Computed values

Compound, Symmetry, Functional, Remark, Result
Au₄PCl, "P1̄, #2", r²SCAN+rVV10, -, magnetic moment 0.00 μB/formula unit
InAlSiO₄, "P6₃, #173", r²SCANh, -, net moment per formula unit 0.00 μB
Rb2TaCl6, I4/mmm, r²SCAN+rVV10, -, total spin moment 0.00 μB/formula unit
Ba₂CuSi₂O₇, "P4̄2₁m, #113", r²SCAN, -, magnetic moment per formula unit 0.00 μB
BaSr₄Mg, "P4/mmm, #123", r²SCAN, -, magnetic moment per formula unit 0.03 μB
La₃AlC₃, "Pmma, #51", r²SCAN+rVV10, -, net moment 0.00 μB/formula unit
SrAuIn, "Pnma, #62", r²SCAN, -, total spin moment 0.00 μB/formula unit
CsCoSbCl₆, "P312, #149", r²SCAN+U+rVV10, -, net magnetic moment 3.00 μB per formula unit
K₂Y₂V₃O₁₀, "I4/mmm, #139", r²SCAN, another spin order may be lower, total spin moment 3.01 μB per formula unit
MnPdO4, P-1, vdW-DF-cx, -, total spin moment per formula unit 0.00 μB
VNbO4, Imm2, GGA-PBEsol, another spin order may be lower, total spin moment 1.98 μB/formula unit
Bi2GaTe3Cl3, P31m, r²SCAN+rVV10, -, magnetic moment per formula unit 0.00 μB